DFT results

## MgPdCm2O6 [P21/c, monoclinic]
hybrid DFT (HSE06) results
computed band gap: 3.20 eV

## Zr0.1Hf0.9Se3 [P21/m, monoclinic], random solid solution
hybrid DFT (HSE06) results
computed band gap: 0.96 eV

## C12H10CuN12 [P-1, triclinic], under biaxial strain of -0.75% in the (001) plane
PBE0-1/3 results
computed band gap: 5.70 eV

## CrPd9Sb2 [P4/mmm]
hybrid DFT (HSE06) results
computed band gap: 0.00 eV

## PdCd [Pm-3m, cubic], at the lattice parameters of PdIn
DFT (r2SCAN) results
computed band gap: 0.00 eV

## TlUO3F [P21/m, monoclinic]
hybrid DFT (HSE06) results
computed band gap: 3.64 eV

## B3AsP2 [Imm2, orthorhombic]
r2SCAN+rVV10 results
computed band gap: 1.29 eV

## Sr3TeO6 [R-3, rhombohedral]
hybrid DFT (HSE06) results
computed band gap: 4.54 eV

## Sc8Ag2Zn [C2/m, monoclinic]
DFT (r2SCAN) results
computed band gap: 0.00 eV

## Cu3TaTe3Se [R3m, rhombohedral]
DFT (r2SCAN) results
computed band gap: 1.28 eV

## EuBe3O4 [P-62c]
hybrid DFT (HSE06) results
computed band gap: 2.46 eV

## TlPdIO6 [P312, trigonal]
hybrid DFT (HSE06) results
computed band gap: 2.24 eV

## trigonal Na4UO2(CO3)3
hybrid DFT (HSE06) results
computed band gap: 4.27 eV

## NdRuSi [P4/nmm, tetragonal]
DFT (r2SCAN) results
remark: 4f levels left out
computed band gap: 0.00 eV

## La2SiN2S2 [P21/c, monoclinic]
r2SCAN+rVV10 results
computed band gap: 1.50 eV

## K3Tl3VBr8 [R-3m, rhombohedral]
hybrid DFT (HSE06) results
computed band gap: 3.53 eV

## Cu2HgSnTe2S2 [C2]
hybrid DFT (HSE06) results
computed band gap: 0.56 eV

## LaFeSiN [P4/nmm, tetragonal]
hybrid DFT (HSE06) results
computed band gap: 0.00 eV

## Co3Pd5 [P2/m, monoclinic]
hybrid DFT (HSE06) results
remark: not the ground state
computed band gap: 0.00 eV

## LaGeN2F [Cmcm, orthorhombic], -2.4% uniaxial deformation along [100]
hybrid DFT (HSE06) results
computed band gap: 2.65 eV

## Ag2ZnPbS4 [I-4, tetragonal], under biaxial strain of -0.5% in the (001) plane
r2SCAN50 results
computed band gap: 3.05 eV

## KNaAs3 [Fmmm]
hybrid DFT (HSE06) results
computed band gap: 0.32 eV

## WC-type TaN, under biaxial strain of -1.5% in the (10-10) plane
DFT (r2SCAN) results
computed band gap: 0.00 eV
observed: unstrained TaN (ε, hexagonal B35): band gap 0 eV (a metal, no gap)

## Ti2CoRhAs2 [Pm]
hybrid DFT (HSE06) results
computed band gap: 1.31 eV

## CaRu3B2 [P6/mmm], on the lattice of CaCo3B2
DFT (LDA) results
computed band gap: 0.00 eV

## ordered Ti0.5Zr0.5Ni [Amm2, orthorhombic]
hybrid DFT (HSE06) results
computed band gap: 0.00 eV

## HfZr3N [Pmn21, orthorhombic]
hybrid DFT (HSE06) results
computed band gap: 0.00 eV

## Li2SrYF8 [I-4, tetragonal]
DFT (r2SCAN) results
computed band gap: 0.00 eV

## Zr3Ni2In3 [P-62m, hexagonal]
DFT (r2SCAN) results
computed band gap: 0.00 eV

## ScKSe2 [R3m, rhombohedral]
hybrid DFT (HSE06) results
computed band gap: 2.52 eV

## Ce2NpN4 [Pbam]
hybrid DFT (HSE06) results
computed band gap: 0.00 eV

## CsLiCu2Br4 [I222, orthorhombic], +0.5% uniaxial deformation along [100]
DFT (r2SCAN) results
computed band gap: 2.62 eV